{"compound": "La₂RuN₃", "space_group": "Immm", "system": "u: 4.9, j: 0.48, double counting: following, bands: pbesol, kelvin: 600", "method": "PBEsol+DMFT at 600 K with U = 4.9 eV and J = 0.48 eV", "magnetic ions' share of the states at the poorer edge of the gap by DMFT, taken as 0 if there is no gap or a wide band sets it [%]": 0.00}
{"compound": "TiW2Mn", "space_group": "F-43m", "system": "j: 0.9, double counting: fixed, bands: r2scan, kelvin: 600", "method": "r2SCAN+DMFT at 600 K with J = 0.9 eV and a fixed double counting", "magnetic ions' share of the states at the poorer edge of the gap by DMFT, taken as 0 if there is no gap or a wide band sets it [%]": 0.00}
{"compound": "Nb₄O₅", "space_group": "Cmmm", "system": "double counting: following, bands: pbesol, kelvin: 600", "method": "PBEsol+DMFT at 600 K", "magnetic ions' share of the states at the poorer edge of the gap by DMFT, taken as 0 if there is no gap or a wide band sets it [%]": 0.00}
{"compound": "Cr₃GaC", "space_group": "Pm-3m", "system": "double counting: fixed, bands: pbesol, kelvin: 600", "method": "PBEsol+DMFT at 600 K with a fixed double counting", "magnetic ions' share of the states at the poorer edge of the gap by DMFT, taken as 0 if there is no gap or a wide band sets it [%]": 0.00}
{"compound": "TlOsO₃", "space_group": "R-3", "system": "double counting: following, kelvin: 600", "method": "r2SCAN+DMFT at 600 K", "magnetic ions' share of the states at the poorer edge of the gap by DMFT, taken as 0 if there is no gap or a wide band sets it [%]": 0.00}
{"compound": "Fe₅Al₄", "space_group": "I4/mmm", "method": "r2SCAN+DMFT at 600 K with a fixed double counting", "magnetic ions' share of the states at the poorer edge of the gap by DMFT, taken as 0 if there is no gap or a wide band sets it [%]": 0.00, "mean lasting moment of the Fe atoms by DMFT [μB]": 1.48}
{"compound": "Co3Ru4Al", "space_group": "Im-3m", "system": "double counting: fixed, bands: pbesol, kelvin: 600", "method": "PBEsol+DMFT at 600 K with a fixed double counting", "magnetic ions' share of the states at the poorer edge of the gap by DMFT, taken as 0 if there is no gap or a wide band sets it [%]": 0.00}
{"compound": "Ni₄Pd₅Cu", "space_group": "P4/m", "system": "double counting: fixed, bands: pbesol, kelvin: 600", "method": "PBEsol+DMFT at 600 K with a fixed double counting", "magnetic ions' share of the states at the poorer edge of the gap by DMFT, taken as 0 if there is no gap or a wide band sets it [%]": 0.00}
{"compound": "Zr₂Fe₂Sn", "space_group": "P4/mbm", "system": "double counting: fixed, bands: r2scan, kelvin: 600", "method": "r2SCAN+DMFT at 600 K with a fixed double counting", "magnetic ions' share of the states at the poorer edge of the gap by DMFT, taken as 0 if there is no gap or a wide band sets it [%]": 0.00}
{"compound": "GaTi4N3", "space_group": "P63/mmc", "method": "PBEsol+DMFT at 600 K with a fixed double counting", "magnetic ions' share of the states at the poorer edge of the gap by DMFT, taken as 0 if there is no gap or a wide band sets it [%]": 0.00}
{"compound": "Ti4Zn3Al", "space_group": "Pmmm", "system": "j: 0.1, double counting: fixed, bands: pbesol, kelvin: 600", "method": "PBEsol+DMFT at 600 K with J = 0.1 eV and a fixed double counting", "magnetic ions' share of the states at the poorer edge of the gap by DMFT, taken as 0 if there is no gap or a wide band sets it [%]": 0.00}
{"compound": "GaTi₈N₄", "space_group": "I4/m", "method": "r2SCAN+DMFT at 600 K", "magnetic ions' share of the states at the poorer edge of the gap by DMFT, taken as 0 if there is no gap or a wide band sets it [%]": 0.00}